orthorhombic AgInO(AsO₄) (Pnma) was studied in r²SCAN+rVV10, where its magnetic moment equals 0.0 μB per atom.
orthorhombic CaHoGaO₄ (calcium holmium gallium oxide) (Pnma) was studied in DFT-r2SCAN (remark: 4f moments left out), where its magnetic moment equals 0.0 μB per atom.
trigonal KNpSnBr₆ (potassium neptunium tin bromide) (P3̄1c) was studied in r²SCAN+U, where its magnetic moment equals 0.4 μB per atom.
Within DFT (LDA), trigonal intermetallic CoPdNi₄ (P3m1) (ε_[112̄0] = +2.4%, uniaxial) is found to have a magnetic moment of 0.7 μB per atom.
Na3TbHfO5 (P-1) was studied in DFT-r2SCAN (remark: 4f moments left out), where its magnetic moment equals 0.0 μB per atom.
Within DFT-r2SCAN, orthorhombic Ca₃Cu₂O₅ (calcium copper oxide) (Immm) is found to have a magnetic moment of 0.0 μB per atom.
Within DFT-r2SCAN, cubic intermetallic ZrMo₂Mn (F4̄3m) (cell parameters taken from TiMo₂Mn) is found to have a magnetic moment of 0.2 μB per atom.
tetragonal intermetallic ScTaFeRu (P4mm) was studied in DFT-r2SCAN, where its magnetic moment equals 0.0 μB per atom.
TiV6Mo5 (Cmmm) was studied in DFT-r2SCAN, where its magnetic moment equals 0.1 μB per atom.
monoclinic intermetallic LiSc₄Zn₅ (C2/m) was studied in DFT-r2SCAN, where its magnetic moment equals 0.0 μB per atom.
Within HSE06+D3, tetragonal CaMgTe₂ (calcium magnesium telluride) (I4̄2d) is found to have a magnetic moment of 0.0 μB per atom.
Within DFT-r2SCAN, orthorhombic CaGe (calcium germanide) (Pnma) is found to have a magnetic moment of 0.0 μB per atom.
Within r²SCAN+U, orthorhombic CeEuCr₂O₆ (cerium europium chromium oxide) (Imm2) is found to have a magnetic moment of 0.7 μB per atom.
Within DFT-r2SCAN, MgInGaO4 (R3m) is found to have a magnetic moment of 0.0 μB per atom.
RbTl2PuBr6 (P21/c) was studied in r²SCAN+U, where its magnetic moment equals 0.5 μB per atom.
SrCoCuZn (R3m) was studied in vdW-DF-cx, where its magnetic moment equals 0.1 μB per atom.